According to hybrid DFT (HSE06), TiNbRu3Al in Amm2 has a calculated band gap of 0.00 eV.

At the DFT (r2SCAN) level, O₂Zn₂F₅ in Cmmm, #65 shows a wavelength (dip in reflectance) of 530 nm and a reflectance (dip in reflectance) of 3 %.

According to DFT (r2SCAN), ordered Hf₀.₅Ti₁.₅N in C2/m, #12 has a colour CIELAB (L*) of 76, a colour CIELAB (a*) of -1, a colour CIELAB (b*) of 1 and a colour CIELAB (C*) of 1.

At the r2SCAN+rVV10 level, AgAuSe in P21 shows a mean phonon frequency of 107 cm-1, a Debye temperature of the mean phonon frequency of 205 K, a widest phonon gap of 6 cm-1, a zero point energy of 19.9 meV/atom and an isochoric specific heat at 298 K of 0.189 J/(g K).

According to r2SCAN+rVV10, amorphous Hf₀.₇₉La₀.₂₁O₁.₇N₀.₁₃ (remark: a learned potential made the glass) has a Cahill-Pohl minimum thermal conductivity at 300 K of 0.84 W/(m K), a Cahill-Pohl minimum thermal conductivity at high temperature of 0.92 W/(m K), a longitudinal speed of sound of 4.66 km/s and a transverse speed of sound of 2.40 km/s.

At the r2SCAN+rVV10 level, KAuO₂ (001)/RuAl₂ (111) shows a work of separation of 0.258 J/m², a shortest distance across of 3.34 Å and an interface dipole of -2.29 eV.

According to DFT (r2SCAN), Bi₁₁InPd₆ in Pmm2, #25 has a bulk modulus of 81 GPa.

According to DFT (r2SCAN), the (100) surface of IrSiSe in P21/c (ending in Se over Ir, from the bulk band edges) has a surface ionization energy of 5.57 eV.

According to DFT (r2SCAN), PtRhMg₄Si₂ in P-6m2, #187 has a resistivity at 300 K of 8.0 μΩ cm.

At the hybrid DFT (HSE06) level, the complex formed by Al-site Li and Al-site Y in wurtzite aluminum nitride in P6₃mc, #186 (remark: the host may rearrange around Li_Al–Y_Al(+2)) shows a binding energy (positive if they attract) (Li_Al(+1) + Y_Al(+1) → Li_Al–Y_Al(+2)) of 0.92 eV.

At the r2SCAN+rVV10 level, SnAg₂TeS₂(110) surface in Cmc2₁, #36 (AgSnTeS-terminated, with Ag beneath, from the bulk band edges) shows a surface electron affinity of 4.87 eV.

At the DFT (r2SCAN) level, Ti₄GeN₃(10-11) surface in P6₃/mmc, #194 shows a surface energy of 1.84 J/m2.

At the DFT (r2SCAN) level, Bi₄Rh₇S₄(001) surface in C2/m, #12 shows a surface energy of 0.55 J/m2.

At the r2SCAN+rVV10 level, SrCu₂O₂ (100)/SnNb₂O₆ (100) shows a work of separation of 0.867 J/m², a shortest distance across of 1.89 Å and an interface dipole of -0.0689 eV.

At the hybrid DFT (HSE06) level, In₃P in R-3m, #166 shows a calculated band gap with spin-orbit coupling of 0.00 eV.

At the DFT (LDA) level, FeIrCuZn in F-43m shows a mean Fermi velocity of 3.019 10⁵ m/s, a spin polarisation near the Fermi level of -57.20 % and a largest spin moment on one atom of 2.594 μB.

At the r2SCAN+rVV10 level, Pnma TiSi(110) on I4/mcm Ba3SiO5(112) shows a shortest distance across of 1.88 Å and an interface dipole of 3.13 eV.

At the DFT (r2SCAN) level, Al₆Ga₂As₅Sb₃ in Cm, #8 shows a calculated widest gap near the Fermi level of 0.428 eV and a calculated gap between filled and empty levels of 0.428 eV.

According to hybrid DFT (HSE06), ZnBeTe₂ in P-4m2, #115 (under uniaxial strain of -0.75% in the [001] direction) has a calculated band gap of 2.60 eV.

At the r2SCAN+U level, CoBaLiF₆ in P2₁/c, #14 shows a mean Bader charge (Li) of 0.92 e, a mean Bader charge (Ba) of 1.76 e, a mean Bader charge (Co) of 1.98 e and a mean Bader charge (F) of -0.78 e.

At the G0W0+BSE level, NaH₃N₃C₃O₃Cl in R3m, #160 shows a binding energy of the lowest direct exciton of 3.568 eV, an energy of the lowest bright exciton of 7.437 eV and a refractive index at 589 nm with excitons of 1.551.

According to DFT (PBEsol), zinc blende beryllia (+3% (001) biaxial strain) (remark: without LO-TO splitting) has a highest zone-center phonon of 683 cm-1. Experiment gives unstrained BeO (bromellite, P63mc) a highest zone-centre phonon of 1097 cm⁻¹ (Raman).

At the DFT (r2SCAN) level, dilute-limit Hf incorporation in Mn₆ZrGe₆ in P6/mmm, #191 (remark: it replaces Zr; with a chemical potential of -1.88 eV for the replaced atom) shows a heat of solution from its element of -1.55 eV.

According to r2SCAN + spin-orbit coupling, RuSbAs in Pmn2₁, #31 has a r2SCAN gap with the coupling of 0.36 eV.